Computed values

| compound | symmetry | theory | remark | result |
|---|---|---|---|---|
| amorphous (SnO₂)₀.₅₈₂(In₂O₃)₀.₂₄₁(Ga₂O₃)₀.₁₇₇ | - | r2SCAN+rVV10 | a learned potential made the glass | density 6.355 g/cm³; Young's modulus 114.401 GPa; mean coordination of the cations 5.462; mean bond length 2.059 Å; formation energy -1.818 eV/atom |
| Be₂B₆O₁₁ | P1̄, No. 2 | r²SCAN | - | bulk modulus 259 GPa |